DFT results

Compound  Symmetry  Method  Result
monoclinic PrErS₃  P2₁/m  r²SCAN  electron mass (along b) 0.34 m_e; electron mass (at 18° from a) 0.53 m_e; electron mass (at 18° from the normal to the ab plane) 0.58 m_e
Sc3GaS6  Cmc21  r²SCAN  electron mass (along a) 0.81 m_e; electron mass (along b) 1.4 m_e; electron mass (along c) 1.4 m_e
monoclinic C₁₄H₁₂F₂N₄O₄  Cc  r2SCAN+rVV10  electron mass (at 8° from c) 14 m_e; electron mass (at 8° from the normal to the bc plane) 31 m_e; electron mass (along b) 39 m_e
triclinic Fr₂KGdF₆  P1̄  r²SCAN  electron mass (at 3° from the normal to the ab plane) 1.2 m_e; electron mass (across that direction) 1.2 m_e
monoclinic SrP₂TeO₈  P2₁/c  r²SCAN  electron mass (normal to the ab plane) 1.4 m_e; electron mass (along a) 6.6 m_e; electron mass (along b) 7.2 m_e
orthorhombic BiIrS  Pca2₁  r²SCAN  electron mass (along b) 0.71 m_e; electron mass (along c) 0.92 m_e; electron mass (along a) 1.1 m_e
Rb2Bi(ClO4)5  P-1  r²SCAN  electron mass (at 10° from [110]) 22 m_e
monoclinic K₂Li₃GaO₄  P2₁/c  r²SCAN  electron mass (at 28° from [101]) 0.47 m_e; electron mass (along b) 0.50 m_e; electron mass (at 10° from [10−1]) 0.54 m_e
orthorhombic V₂O₃F  Amm2  r2SCAN+U  electron mass (along b) 3.1 m_e; electron mass (along c) 6.8 m_e; electron mass (along a) 41 m_e
monoclinic CsHIBr  Pm  r2SCAN+rVV10  electron mass (at 7° from [101]) 0.32 m_e; electron mass (along b) 0.53 m_e; electron mass (at 3° from [10−1]) 1.0 m_e
stannite copper manganese tin sulfide  I4̄2m  r²SCAN  electron mass (in the ab plane) 0.25 m_e; electron mass (along c) 0.26 m_e
monoclinic K₃Pm₂TbTe₆  C2/m  r2SCAN+rVV10  electron mass (along b) 0.41 m_e; electron mass (along a) 0.41 m_e; electron mass (normal to the ab plane) 0.72 m_e
KPI4  C2  r2SCAN+rVV10  electron mass (at 5° from a) 1.2 m_e; electron mass (along b) 1.5 m_e; electron mass (at 5° from the normal to the ab plane) 6.9 m_e
orthorhombic C₇H₉Br₄NTi  Aea2  r2SCAN+rVV10  electron mass (along a) 16 m_e; electron mass (along b) 38 m_e
HgIn2NpCl6  R3  r2SCAN+rVV10  electron mass (in the ab plane) 21 m_e
monoclinic InTeBr  P2₁/c  r2SCAN+rVV10  electron mass (at 3° from [101]) 0.45 m_e; electron mass (along b) 0.48 m_e; electron mass (at 6° from [10−1]) 2.1 m_e
orthorhombic CsCdP₃O₉  Pnma  r²SCAN  electron mass (along b) 0.51 m_e; electron mass (along c) 0.52 m_e; electron mass (along a) 0.57 m_e
rhombohedral Li₄NdHo₃Se₈  R3̄m  r²SCAN  electron mass (in the ab plane) 0.45 m_e; electron mass (along c) 0.61 m_e
orthorhombic SrAl₄S₇  Pmn2₁  r²SCAN  electron mass (along a) 0.30 m_e; electron mass (along c) 0.92 m_e; electron mass (along b) 1.7 m_e
rhombohedral KLi₃B₄O₈  R3̄  r²SCAN  electron mass (in the ab plane) 0.83 m_e; electron mass (along c) 0.68 m_e
tetragonal Nd₂Mo₂O₇  I4₁/a  r2SCAN+U  electron mass (in the ab plane) 1.5 m_e; electron mass (along c) 2.4 m_e
SnB4S7  Pmn21  r²SCAN  electron mass (along a) 0.38 m_e; electron mass (along c) 0.76 m_e; electron mass (along b) 2.0 m_e
triclinic C₁₂H₉Cl₄NO  P1̄  r2SCAN+rVV10  electron mass (at 10° from [101]) 30 m_e; electron mass (at 4° from [1−1−1]) 42 m_e
NaLiCuBr3  P21/m  r²SCAN  electron mass (along b) 0.35 m_e; electron mass (at 6° from a) 0.41 m_e; electron mass (at 6° from the normal to the ab plane) 0.58 m_e
monoclinic K₄Ti₃S₁₄  C2/c  r²SCAN  electron mass (at 15° from the normal to the bc plane) 0.86 m_e; electron mass (at 15° from c) 24 m_e
trigonal FrIn₃Cl₈  P3̄m1  r2SCAN+rVV10  electron mass (in the ab plane) 0.42 m_e; electron mass (along c) 0.95 m_e
orthorhombic LiNiAsO₄  Pnma  r2SCAN+U  electron mass (along c) 0.44 m_e; electron mass (along a) 0.49 m_e; electron mass (along b) 0.53 m_e
monoclinic MgWTe₃O₁₂  P2  r²SCAN  electron mass (along b) 0.81 m_e; electron mass (at 2° from the normal to the ab plane) 0.82 m_e; electron mass (at 2° from a) 1.4 m_e
tetragonal Tl₃Hg₂Cl₇  I4/mmm  r2SCAN+rVV10  electron mass (in the ab plane) 0.36 m_e; electron mass (along c) 3.9 m_e
trigonal NaCaUBr₆  P3̄1c  r2SCAN+U  electron mass (in the ab plane) 2.1 m_e; electron mass (along c) 7.1 m_e
triclinic CoTe₆O₁₃  P1̄  r2SCAN+U  electron mass (at 24° from the normal to the bc plane) 3.5 m_e; electron mass (at 15° from [01−1]) 5.0 m_e; electron mass (at 15° from [111]) 6.8 m_e
monoclinic C₆H₁₀N₂Na₂O₁₀S₂Zn  P2₁/c  r2SCAN+rVV10  electron mass (at 4° from the normal to the bc plane) 0.95 m_e; electron mass (along b) 1.9 m_e; electron mass (at 4° from c) 2.1 m_e